Calculated properties

Q: What does r2SCAN give for rock-salt MgSe (Fm-3m)?
A: The calculated band gap is 2.47 eV.
In the lab, MgSe (zinc blende, F-43m) shows a band gap of 4.05 eV (300 K).

Task: estimate the r²SCAN+U result for SrFePO₄F₂ (P2₁/c, No. 14) (remark: without scattering by spins).
Answer: lattice thermal conductivity along a at 300 K by the Boltzmann equation in r2SCAN+U 1.56 W/(m K), lattice thermal conductivity along b at 300 K by the Boltzmann equation in r2SCAN+U 0.85 W/(m K), lattice thermal conductivity along c at 300 K by the Boltzmann equation in r2SCAN+U 1.65 W/(m K), lattice thermal conductivity in its best direction at 300 K by the Boltzmann equation in r2SCAN+U 1.74 W/(m K) and mean lattice thermal conductivity with one isotope of each element at 300 K by the Boltzmann equation in r2SCAN+U 1.28 W/(m K)

Q: What does G0W0 with spin-orbit coupling give for CdTl₂SiS₄ (I4̄2m, No. 121)?
A: The calculated band gap is 1.85 eV.

Q: What does r2SCAN give for the magnesium titanium iridium boride Mg₂TiIr₅B₂ (P4/mbm, No. 127)?
A: The mean Bader charge (Mg) is 1.67 e, the mean Bader charge (Ti) is 1.56 e, the mean Bader charge (Ir) is -1.03 e and the mean Bader charge (B) is 0.12 e.

Q: What does r2SCAN give for intermetallic Mg₂PtAu (P4/mmm, No. 123)?
A: The permittivity at 633 nm (ε1) is -18 and the permittivity at 633 nm (ε2) is 16.

Q: What does r²SCAN+rVV10 with HSE06 band edges give for trigonal La₂O₃(011̄1) contacted by orthorhombic HfSi₂(001) (remark: this method failed a lab check: a barrier's change between two metals on one substrate)?
A: The electron barrier is 1.59 eV and the hole barrier is 3.68 eV.

Q: What does PBEsol give for PbGe2Si2 (R3m)?
A: The lowest optical phonon at the zone centre (negative if imaginary) is 30.15 cm⁻¹.

Task: estimate the r2SCAN result for the copper magnesium indium selenide CuMg₂InSe₄ (I4̄, No. 82).
Answer: volume 25.4 Å³ per atom

Q: What does HSE06 give for the point defect Sn_Bi in Bi₂O₆S (C2/c, No. 15)?
A: The transition level above valence band (+1/-1) is 2.24 eV and the transition level below conduction band (+1/-1) is 1.79 eV.

Q: What does RPA+ on r²SCAN's orbitals give for vacancy-assisted diffusion of substitutional sulfur on oxygen sites in bixbyite indium oxide (q = +2) (remark: this method missed its lab check)?
A: The migration barrier (in all three dimensions) is 2.45 eV.

Q: What does r²SCAN with HSE06 band edges give for the point defect N_O in barium bismuth oxide Ba₅Bi₂O₁₀ (Cc, No. 9) (Wyckoff position 4a at (0.32, 0.07, 0.13), chemical potentials set by the host's decomposition phases)?
A: The formation energy with Fermi level at valence band top (charge +1) is 3.12 eV, the formation energy with Fermi level at valence band top (charge 0) is 4.43 eV and the formation energy with Fermi level at valence band top (charge -1) is 6.00 eV.

Task: estimate the PBEsol result for intermetallic Ce₃Co₂Zn₂ (C2/m, No. 12) (at p = 3 GPa).
Answer: density of states within about 0.2 eV of the Fermi level 1.577 states/eV per atom

Q: What does r2SCAN give for thallium selenate (P2₁2₁2₁, No. 19)?
A: The energy above hull is 0.0 meV/atom, the cohesive energy is 3.49 eV/atom, the density is 6.90 g/cm³ and the formation energy with spin-orbit coupling is -0.855 eV/atom.
In the lab, Tl2SeO4 (Pnma) shows a density of 6.875 g/cm³ and a formation enthalpy of -151 kcal/mol (298 K).

Q: What does r2SCAN give for BaGa2O4 (Cmc21)?
A: The hole mass (along a) is 15 m_e, the hole mass (along c) is 23 m_e and the hole mass (along b) is 46 m_e.

Q: What does r2SCAN give for magnesium hafnate (R3̄, No. 148) (temperature: 300)?
A: The lattice thermal conductivity in its best direction at 300 K by the Boltzmann equation in r2SCAN is 9.53 W/(m K), the mean lattice thermal conductivity with one isotope of each element at 300 K by the Boltzmann equation in r2SCAN is 9.47 W/(m K), the share of the heat-carrying phonons' scattering that is by four-phonon collisions at 300 K by the Boltzmann equation in r2SCAN is 4.2 %, the free path beyond which half of the heat is carried at 300 K by the Boltzmann equation in r2SCAN is 88.0 nm, the lattice thermal conductivity along a at 300 K by the Boltzmann equation in r2SCAN is 9.34 W/(m K) and the lattice thermal conductivity along b at 300 K by the Boltzmann equation in r2SCAN is 9.34 W/(m K).

Q: What does r2SCAN give for intermetallic Ti₆Ni₅Ir (C2/m, No. 12)?
A: The magnetic moment is 0.00 μB per atom.

Q: What does r2SCAN give for the neutral point defect Va_Al in ordered AgGa₀.₅Al₀.₅O₂ (P3̄m1, No. 164) (Al-rich growth conditions)?
A: The unrelaxed formation energy is 12.91 eV and the change of net moment is 3 μB.

Q: What does r²SCAN+rVV10 give for the thallium dysprosium neptunium sulfide Tl₂Dy₂NpS₆ (C2/m, No. 12)?
A: The formation energy is -1.74 eV per atom.

Q: What does r²SCAN+rVV10 shifted to the HSE06 gap give for the potassium lanthanum selenide KLaSe₂ (R3̄m, No. 166)?
A: The refractive index at long wavelengths is 2.24, the electronic permittivity is 5.01, the refractive index at 589 nm is 2.38, the birefringence at long wavelengths is 0.129, the birefringence at 589 nm is 0.169 and the Abbe number is 11.

Task: estimate the r²SCAN+rVV10 result for a-Ta-W-O (cation ratio Ta:W = 84:16) (remark: a learned potential made the glass).
Answer: density 6.88 g/cm³

Q: What does HSE06 give for Zr on Dy's site in Sr2DyNbO6 (P21/c) (remark: further charges may be stable; 4f levels left out)?
A: The transition level above valence band (+1/0) is 4.53 eV and the transition level below conduction band (+1/0) is 0.34 eV.

Task: estimate the SCAN+rVV10 result for the zirconium tin telluride ZrSn₂Te₆ (R3̄, No. 148).
Answer: volume 31.6 Å³ per atom

Q: What does r2SCAN give for intermetallic Hf₂PdPt (Pmn2₁, No. 31)?
A: The permittivity at 633 nm (ε1) is 2.3 and the permittivity at 633 nm (ε2) is 19.

Task: estimate the PBEsol result for Tl₂YLuTe₃S (Pm, No. 6).
Answer: transverse speed of sound in a polycrystal 1.714 km/s and elastic Debye temperature 180.8 K